Q: What does r2SCAN+D3(BJ)-ATM give for Ti₅Nb₃ [P4/mmm]?
A: The unit cell volume is 137.6 Å³, the number of atoms in the cell is 8 and the volume per atom is 17.20 Å³.

Task: estimate the r²SCAN result for LiBeP [P6₃/mmc].
Answer: unit cell volume (Z = 2) 69.36 Å³

Q: What does MACE-MPA-0+D3(BJ) (machine-learned potential) give for Rb₂K₄AsBi [Amm2]?
A: The unit cell volume is 665.9 Å³ and the number of atoms in the cell is 16.

Task: estimate the r2SCAN+rVV10 result for Zr2NbS6 [C2/m].
Answer: unit cell volume (18 atoms) 388.8 Å³

Q: What does r2SCAN+U give for NaVTeO6 [P3]?
A: The unit cell volume (Z = 1) is 113.9 Å³.

Q: What does RPBE give for L12 Ag₃Au [Pm-3m]?
A: The unit cell volume is 75.78 Å³, the number of formula units Z is 1 and the volume per atom is 18.94 Å³.

Q: What does r2SCAN+rVV10 give for CaPbCu4O6 [P21/m]?
A: The unit cell volume is 308.6 Å³ and the number of atoms in the cell is 24.

Q: What does revPBE give for K₄Cd₂CS₂ [P4/mmm]?
A: The unit cell volume is 267.2 Å³ and the number of atoms in the cell is 9.

Task: estimate the r²SCAN result for Hf₂Zr₃TaCu₂ [I4mm].
Answer: unit cell volume (16 atoms) 309.8 Å³

Task: estimate the CHGNet 0.3.0 (machine-learned potential) result for CaPt₂AlSn [P4/nmm].
Answer: unit cell volume 206.9 Å³, number of atoms in the cell 10 and volume per atom 20.69 Å³

Q: What does SG4 give for Hf₂SiO [P6₃/mmc]?
A: The unit cell volume (Z = 2) is 113.7 Å³ and the volume per atom is 14.21 Å³.

Task: estimate the r2SCAN+rVV10 result for ScGaSb2 [P2/m].
Answer: unit cell volume (Z = 2) 208.3 Å³